C14H18Ag2Br4N2 in P21/c by r2SCAN+rVV10 → calculated minimum direct band gap 2.13 eV
pyrochlore dysprosium dititanate by HSE06 (remark: 4f levels left out) → calculated minimum direct band gap 4.50 eV